DFT results

CrSnTe₃ (R3̄) | r2SCAN+rVV10 | minimum chromium–tellurium bond distance d_min: 2.73 Å | minimum tin–tellurium bond distance d_min: 2.95 Å
FeCo4Ge, (100) film, about 15 Å thick (on the ordered crystal's own axes), with Pt for the outermost Co | HISS | magnetic moment: 1.44 μB per atom
P-31m BaSb2O6(10-12) on Cmc21 Ge2ON2(110) | r2SCAN+rVV10 with HSE06 band edges | VBO (BaSb₂O₆ − Ge₂ON₂): -0.45 eV | CBO (BaSb₂O₆ − Ge₂ON₂): -0.04 eV
MgCdGe2BiAs3 (P1) | PBEsol | mean Bi–neighbor distance (4 nearest neighbors): 2.784 Å